DFT results

- hexagonal Y2AsTe [P63/mmc, no. 194]: r2SCAN+rVV10 normalized first moment of the occupied Te 5s projected density of states about EF -12.28 eV, Te 5p orbital occupancy per atom 4.6, normalized first moment of the occupied Te 5p projected density of states about EF -3.90 eV
- monoclinic Tl2Cs3Te4 [C2/c, no. 15]: r2SCAN+rVV10 normalized first moment of the occupied Te 5s projected density of states about EF -10.59 eV, Te 5p orbital occupancy per atom 4.7, normalized first moment of the occupied Te 5p projected density of states about EF -1.75 eV
- rhombohedral Cr2GeVTe6 [R3, no. 146]: r2SCAN+rVV10 normalized first moment of the occupied V 3d projected density of states about EF -1.58 eV, Te 5s orbital occupancy per atom 1.8, normalized first moment of the occupied Te 5s projected density of states about EF -11.31 eV, Te 5p orbital occupancy per atom 4.4, normalized first moment of the occupied Te 5p projected density of states about EF -2.83 eV
- hexagonal CuYbSb [P63/mmc, no. 194]: r²SCAN normalized first moment of the occupied Sb 5s projected density of states about EF -10.48 eV, Sb 5p orbital occupancy per atom 3.9, normalized first moment of the occupied Sb 5p projected density of states about EF -3.53 eV
- trigonal MoTa2Te2S4 [P3m1, no. 156]: r2SCAN+rVV10 normalized first moment of the occupied Te 5p projected density of states about EF -3.10 eV, S 3p orbital occupancy per atom 4.4, normalized first moment of the occupied S 3p projected density of states about EF -3.42 eV
- cubic Cr2InS4 [Fd-3m, no. 227]: r²SCAN normalized first moment of the occupied S 3p projected density of states about EF -4.52 eV
- monoclinic InBaGe2S6 [C2/c, no. 15]: r2SCAN+rVV10 normalized first moment of the occupied Ge 4s projected density of states about EF -10.53 eV, Ge 4p orbital occupancy per atom 2.1, S 3p orbital occupancy per atom 4.7, normalized first moment of the occupied S 3p projected density of states about EF -3.82 eV
- monoclinic GeTeSe [P21/m, no. 11]: r2SCAN+rVV10 normalized first moment of the occupied Te 5p projected density of states about EF -3.30 eV, Se 4p orbital occupancy per atom 4.3, normalized first moment of the occupied Se 4p projected density of states about EF -3.33 eV
- tetragonal Ni2EuSb2 [I4/mmm, no. 139]: r²SCAN normalized first moment of the occupied Sb 5s projected density of states about EF -10.26 eV, Sb 5p orbital occupancy per atom 3.6, normalized first moment of the occupied Sb 5p projected density of states about EF -3.85 eV
- monoclinic Cu3LaP2 [C2/m, no. 12]: r²SCAN normalized first moment of the occupied P 3p projected density of states about EF -3.91 eV
- trigonal GaYI [P-3m1, no. 164]: r2SCAN+rVV10 normalized first moment of the occupied I 5p projected density of states about EF -4.06 eV
- trigonal Y3As2S [P-3m1, no. 164]: r²SCAN normalized first moment of the occupied S 3p projected density of states about EF -5.26 eV